Calculated properties

Ti2MoAl in Fm-3m was studied in PBEsol+DMFT, where its electronic specific-heat coefficient γ equals 8.660 mJ/(mol K²).
Within r2SCAN+U, MnBa<sub>4</sub>Sb<sub>3</sub>O<sub>12</sub> in Im-3m, No. 229 is found to have a constant-volume heat capacity at 50 K of 90 J/(mol K), a constant-volume heat capacity at 100 K of 220 J/(mol K), a constant-volume heat capacity at 200 K of 368 J/(mol K), a constant-volume heat capacity at 298 K of 428 J/(mol K), a constant-volume heat capacity at 600 K of 478 J/(mol K) and a constant-volume heat capacity at 1000 K of 492 J/(mol K).
Within r2SCAN+rVV10, CaLa<sub>5</sub>Se<sub>6</sub> (calcium lanthanum selenide) in C2/m, No. 12 is found to have an energy above hull (E<sub>hull</sub>) of 23 meV atom⁻¹, a cohesive energy of 5.56 eV atom⁻¹, a density of states at the Fermi level of 0.49 per eV per atom, a γ<sub>bare</sub> of 13.9 mJ/(mol K²) and a mass per unit volume of 6.04 g/cc.
intermetallic Ti<sub>3</sub>Pb in Cmcm, No. 63 was studied in PBEsol+DMFT, where its electronic specific-heat coefficient γ equals 11.476 mJ/(mol K²).
Within PET-OMAD-S (machine-learned potential), CaMg<sub>5</sub>As<sub>4</sub> (calcium magnesium arsenide) in P-3m1, No. 164 is found to have a min. optical phonon freq. at Γ (imag. as negative) of 63.15 cm^-1, an α<sub>V</sub>/3 (300 K) of 16.63 ppm/°C, a thermodynamic Grüneisen parameter γ<sub>th</sub> at room temperature of 1.462, a constant-pressure heat capacity at room temperature of 237.2 J/(mol K) and an entropy at 298.15 K of 322.5 J/(mol K).
The (110) surface of RhCoZnSn in F-43m (6.4 Å film) was studied in PBEsol+DMFT, where its electronic specific-heat coefficient γ equals 21.560 mJ/(mol K²).
half-Heusler LaPtBi in F-43m was studied in r2SCAN meta-GGA, where its min. optical phonon freq. at Γ (imag. as negative) equals 80.25 cm^-1, its α<sub>V</sub>/3 (300 K) equals 12.63 ppm/°C, its thermodynamic Grüneisen parameter γ<sub>th</sub> at room temperature equals 2.205, its constant-pressure heat capacity at room temperature equals 75.33 J/(mol K) and its entropy at 298.15 K equals 142.83 J/(mol K).
Within r2SCAN meta-GGA, MgAl2O4 in P3m1 is found to have a constant-volume heat capacity at 50 K of 3.5 J/(mol K), a constant-volume heat capacity at 100 K of 22.4 J/(mol K), a constant-volume heat capacity at 200 K of 77.7 J/(mol K), a constant-volume heat capacity at 298 K of 114.8 J/(mol K), a constant-volume heat capacity at 600 K of 155.4 J/(mol K) and a constant-volume heat capacity at 1000 K of 167.3 J/(mol K). Experiment gives MgAl2O4 (spinel, Fd-3m) a heat capacity of 116 J/(mol K).
Within r2SCAN meta-GGA, intermetallic Rh<sub>2</sub>Ga in P6<sub>3</sub>/mmc, No. 194 is found to have an energy above hull (E<sub>hull</sub>) of 67 meV atom⁻¹, a cohesive energy of 4.99 eV atom⁻¹, a density of states at the Fermi level of 0.59 per eV per atom, a γ<sub>bare</sub> of 4.17 mJ/(mol K²) and a mass per unit volume of 11.02 g/cc.
Within r2SCAN meta-GGA, Ta<sub>4</sub>BC<sub>2</sub> in Cmcm, No. 63 is found to have an energy above hull (E<sub>hull</sub>) of 74 meV atom⁻¹, a cohesive energy of 8.29 eV atom⁻¹, a density of states at the Fermi level of 0.33 per eV per atom, a γ<sub>bare</sub> of 5.39 mJ/(mol K²), a mass per unit volume of 14.5 g/cc and a spin-orbit-corrected formation energy per atom of -0.692 eV atom⁻¹.
Within r2SCAN meta-GGA, Pd<sub>8</sub>BAs<sub>2</sub> in C2/m, No. 12 is found to have an energy above hull (E<sub>hull</sub>) of 87 meV atom⁻¹, a cohesive energy of 4.32 eV atom⁻¹, a density of states at the Fermi level of 0.35 per eV per atom, a γ<sub>bare</sub> of 9.1 mJ/(mol K²) and a mass per unit volume of 10.59 g/cc.
intermetallic HfPt<sub>2</sub>Cu in Pmmn, No. 59 was studied in r2SCAN meta-GGA, where its energy above hull (E<sub>hull</sub>) equals 0.0 meV atom⁻¹, its cohesive energy equals 6.33 eV atom⁻¹, its density of states at the Fermi level equals 0.37 per eV per atom, its γ<sub>bare</sub> equals 3.44 mJ/(mol K²), its mass per unit volume equals 16.94 g/cc and its spin-orbit-corrected formation energy per atom equals -0.904 eV atom⁻¹.
Within PBEsol+DMFT, intermetallic TaNiCo<sub>4</sub> in F-43m, No. 216 is found to have an electronic specific-heat coefficient γ of 69.36 mJ/(mol K²).
Within r2SCAN+rVV10, C<sub>3</sub>H<sub>4</sub>KN<sub>7</sub>O in P2<sub>1</sub>, No. 4 is found to have a constant-volume heat capacity at 50 K of 45 J/(mol K), a constant-volume heat capacity at 100 K of 91 J/(mol K), a constant-volume heat capacity at 200 K of 138 J/(mol K), a constant-volume heat capacity at 298 K of 176 J/(mol K), a constant-volume heat capacity at 600 K of 272 J/(mol K) and a constant-volume heat capacity at 1000 K of 330 J/(mol K).
Within r2SCAN+U, Sr<sub>3</sub>Fe<sub>2</sub>RhO<sub>9</sub> (strontium iron rhodium oxide) in P4/mmm, No. 123 is found to have an energy above hull (E<sub>hull</sub>) of 26 meV atom⁻¹, a density of states at the Fermi level of 0.19 per eV per atom, a γ<sub>bare</sub> of 6.6 mJ/(mol K²) and a mass per unit volume of 5.86 g/cc.
amorphous Al51B49 oxide was studied in r2SCAN+rVV10 (remark: a learned potential made the glass), where its vibrational entropy S<sub>vib</sub> at room temperature equals 1.54 k_B per atom and its ZPE equals 110 meV atom⁻¹.
Fe<sub>9</sub>O<sub>10</sub> (iron oxide) in P-1, No. 2 was studied in r2SCAN+U, quasi-harmonic to first order, at constant pressure, with the electrons' part, if any, where its isobaric heat capacity Cp at room temperature from r2SCAN with a Hubbard U correction equals 397 J/(mol K).
Within r2SCAN meta-GGA, Co<sub>62</sub>B<sub>22</sub>Zr<sub>16</sub> metallic glass (remark: a learned potential made the glass) is found to have a vibrational entropy S<sub>vib</sub> at room temperature of 3.10 k_B per atom and a ZPE of 48.1 meV atom⁻¹.
Within r2SCAN meta-GGA, ScPt2Zn in P4/mmm is found to have an energy above hull (E<sub>hull</sub>) of 14 meV atom⁻¹, a cohesive energy of 5.25 eV atom⁻¹, a density of states at the Fermi level of 0.25 per eV per atom, a γ<sub>bare</sub> of 2.40 mJ/(mol K²), a mass per unit volume of 13.08 g/cc and a spin-orbit-corrected formation energy per atom of -1.003 eV atom⁻¹.
ScAlTa<sub>2</sub>O<sub>8</sub> (scandium aluminum tantalum oxide) in Imm2, No. 44 was studied in DFT (PBEsol), where its min. optical phonon freq. at Γ (imag. as negative) equals 85.45 cm^-1, its direction-averaged optical dielectric constant equals 5.064, its α<sub>V</sub>/3 (300 K) equals 4.562 ppm/°C, its thermodynamic Grüneisen parameter γ<sub>th</sub> at room temperature equals 1.067, its constant-pressure heat capacity at room temperature equals 222.5 J/(mol K) and its entropy at 298.15 K equals 209.3 J/(mol K).
Within PBEsol+DMFT, Ti2WCu6 in P6/mmm (at 4.5 GPa) is found to have an electronic specific-heat coefficient γ of 8.676 mJ/(mol K²).
Within DFT (PBEsol), Zr<sub>2</sub>N (zirconium nitride) in P4<sub>2</sub>/mnm, No. 136 is found to have a min. optical phonon freq. at Γ (imag. as negative) of 52.15 cm^-1, an α<sub>V</sub>/3 (300 K) of 5.376 ppm/°C, a thermodynamic Grüneisen parameter γ<sub>th</sub> at room temperature of 1.357, a constant-pressure heat capacity at room temperature of 63.96 J/(mol K) and an entropy at 298.15 K of 69.36 J/(mol K).
intermetallic Sc<sub>3</sub>Ni<sub>3</sub>In in Cmcm, No. 63 was studied in r2SCAN meta-GGA, where its energy above hull (E<sub>hull</sub>) equals 70 meV atom⁻¹, its cohesive energy equals 4.52 eV atom⁻¹, its density of states at the Fermi level equals 0.61 per eV per atom, its γ<sub>bare</sub> equals 10.01 mJ/(mol K²) and its mass per unit volume equals 5.94 g/cc.
Within r2SCAN meta-GGA, intermetallic TiTa<sub>2</sub>Nb<sub>3</sub> in C2/m, No. 12 is found to have an energy above hull (E<sub>hull</sub>) of 27 meV atom⁻¹, a cohesive energy of 6.63 eV atom⁻¹, a density of states at the Fermi level of 1.49 per eV per atom, a γ<sub>bare</sub> of 21.06 mJ/(mol K²), a mass per unit volume of 10.68 g/cc and a spin-orbit-corrected formation energy per atom of 0.020 eV atom⁻¹.
intermetallic LiZrPdIn in P4/nmm, No. 129 (in the LiZrNiIn lattice) was studied in PBEsol+DMFT, where its electronic specific-heat coefficient γ equals 4.556 mJ/(mol K²).
Within r2SCAN meta-GGA, SrRh5As2 in Immm is found to have an energy above hull (E<sub>hull</sub>) of 28 meV atom⁻¹, a cohesive energy of 4.90 eV atom⁻¹, a density of states at the Fermi level of 0.51 per eV per atom, a γ<sub>bare</sub> of 9.68 mJ/(mol K²) and a mass per unit volume of 9.27 g/cc.
pyrite-type CdS<sub>2</sub> was studied in r2SCAN meta-GGA, where its vib. entropy (50 K) equals 13.2 J/(mol K), its vib. entropy (100 K) equals 36.3 J/(mol K), its vib. entropy (200 K) equals 73.8 J/(mol K), its vib. entropy (298 K) equals 99.9 J/(mol K), its vib. entropy (600 K) equals 149.4 J/(mol K) and its vib. entropy (1000 K) equals 187.2 J/(mol K).
The (001) facet of intermetallic NbSn in Cmcm, No. 63 (11.1-Å-thick slab) was studied in PBEsol+DMFT, where its electronic specific-heat coefficient γ equals 2.400 mJ/(mol K²).
Y2PdCd in P4/mmm was studied in PBEsol+DMFT, where its electronic specific-heat coefficient γ equals 5.648 mJ/(mol K²).
intermetallic Ta<sub>3</sub>VMo<sub>2</sub> in P4/mmm, No. 123 was studied in r2SCAN meta-GGA, where its energy above hull (E<sub>hull</sub>) equals 44 meV atom⁻¹, its cohesive energy equals 6.77 eV atom⁻¹, its density of states at the Fermi level equals 0.82 per eV per atom, its γ<sub>bare</sub> equals 11.58 mJ/(mol K²), its mass per unit volume equals 13.15 g/cc and its spin-orbit-corrected formation energy per atom equals -0.142 eV atom⁻¹.
Ru<sub>2</sub>TiCN<sub>2</sub> in Cm, No. 8 was studied in PBEsol+DMFT, where its electronic specific-heat coefficient γ equals 5.982 mJ/(mol K²).
Ti2Zn5Ge in Pbam was studied in r2SCAN meta-GGA, where its energy above hull (E<sub>hull</sub>) equals 0.0 meV atom⁻¹, its cohesive energy equals 2.91 eV atom⁻¹, its density of states at the Fermi level equals 0.38 per eV per atom, its γ<sub>bare</sub> equals 7.28 mJ/(mol K²) and its mass per unit volume equals 7.05 g/cc.